DFT results

When Th2IrAs2 (space group P63/mmc) is calculated with r2SCAN, the wavelength (dip in reflectance) is 480 nm and the reflectance (dip in reflectance) is 35 %.